Calculations on Cs2Ba2(CO3)3 (I213) with r2SCAN+rVV10 yield a magnetic moment of 0.00 μB per formula unit.

With r2SCAN+rVV10, we obtain for CuAl2Cl8 (P21/c, no. 14) a magnetic moment per formula unit of 1.00 μB.

Calculations on NdB6 (Pm-3m) with LDA (remark: other calculations of this phase find no net moment) yield a total magnetic moment per formula unit of 3.45 μB.

With r²SCAN, we obtain for K2Ba5Sb3As (Cmcm) a total spin moment of 0.00 μB/formula unit.

Calculations on beta-pyrochlore CsOs2O6 with r²SCAN yield a magnetic moment of 0.00 μB per formula unit.

Calculations on L12 Ni3Fe with PBE yield a magnetic moment of 4.75 μB/formula unit.

With r²SCAN, we obtain for La2Y2O (P4/mmm, no. 123) a net moment per formula unit of 0.00 μB.

Calculations on ScNi5 (P6/mmm) with SCAN yield a net moment per formula unit of 1.92 μB.